Calculated properties

At the DFT-r2SCAN level, RbPt4Sb2 (Cmmm) shows a cell volume V (Z = 2) of 332.9 Å³ and a volume per atom of 23.78 Å³. At the SCAN level, GaBP₂ (P3m1, #156) shows a unit cell volume (Z = 2) of 125.4 Å³. At the DFT-r2SCAN level, YCuSe₂ (C2/m, #12) shows a unit cell volume of 370.8 Å³, a number of atoms in the cell of 16 and a volume per atom of 23.17 Å³. At the DFT-r2SCAN level, MgAl₃O (Pm3̄m, #221) shows a conventional cell volume of 77.79 Å³ and a number of formula units Z of 1. At the DFT-PBE level, GaAlGeO₅ (Pc, #7) shows a cell volume V of 392.1 Å³, a number of atoms in the cell of 32 and a volume per atom of 12.25 Å³. According to GFN1-xTB (tight binding), GaAl2As3 (P3m1) has a unit-cell volume of 134.6 Å³ and a number of atoms in the cell of 6. According to DFT-r2SCAN, Fe2CoRh (P4/mmm) has a cell volume of 50.16 Å³, a number of formula units Z of 1 and a volume per atom of 12.54 Å³. At the DFT-r2SCAN level, Ba₂MgCdTe₄ (Pmc2₁, #26) shows a volume of the conventional unit cell of 598.9 Å³, a number of formula units Z of 2 and a volume per atom of 37.43 Å³. According to r2SCANh, wurtzite-derived Mg₂SbN₃ has a volume of the unit cell of 321.4 Å³ and a number of atoms in the cell of 24. According to DFT-r2SCAN, W9Re (R-3m) has a unit cell volume (hexagonal axes) of 473.7 Å³ and a number of formula units Z of 3. According to DFT (LDA), CaMn₂O₈ (P3̄m1, #164) has a cell volume V of 146.1 Å³ and a number of atoms in the cell of 11. According to r2SCAN+SOC, CuAu3Li16 (I4/m) has a unit cell volume (40 atoms) of 633.2 Å³.